DFT results

Formula & Space group & Functional & Unit cell volume (Z = 2) [Å³] & Volume per atom [Å³] \\
\hline
SrB4O7 & Pmn21 & revTPSS & 202.6 & 8.440 \\